We ran r2SCAN meta-GGA on tetragonal PbVO₃ and found that its volume of the conventional unit cell is 68.35 Å³ and its number of atoms in the cell is 5.
When Pt5 Rh3 (I-4m2, no. 119) is calculated with PET-OMAD-S (machine-learned potential), the volume of the conventional unit cell is 230.4 Å³ and the number of formula units Z is 2.
When Pb6 S1 Te6 Zn1 (R3m, no. 160) is calculated with PET-OMAD-S (machine-learned potential), the volume of the conventional unit cell (hexagonal axes) is 1285 Å³, the number of atoms in the cell is 42 and the volume per atom is 30.59 Å³.
When Hg4 S2 Se1 Te1 (P3m1, no. 156) is calculated with DFT (PBEsol), the volume of the conventional unit cell is 228.5 Å³ and the number of formula units Z is 1.
We ran r2SCAN meta-GGA on Hf2 Mn1 Re3 (P6₃/mmc, no. 194) and found that its volume of the conventional unit cell is 200.6 Å³ and its number of atoms in the cell is 12.
When Cl6 Cs2 K1 La1 (Fm-3m, no. 225) is calculated with PET-OMat-S (machine-learned potential), the volume of the conventional unit cell is 1566 Å³ and the number of formula units Z is 4.
We ran r2SCAN meta-GGA on Ba8 Pd3 Rh1 (C222, no. 21) and found that its volume of the conventional unit cell is 1083 Å³ and its number of atoms in the cell is 24.
When Ag2CdZn3Ga2S8 (P1) is calculated with r2SCAN meta-GGA, the volume of the conventional unit cell (16 atoms) is 339.7 Å³ and the volume per atom is 21.23 Å³.